Calculated properties

| Compound | Space group | Theory | Magnetic moment [μB per formula unit] |
|---|---|---|---|
| Zn2Ge4(NH3)4(CH3)4SeS7 | P1 | HSE06 hybrid DFT | 0.00 |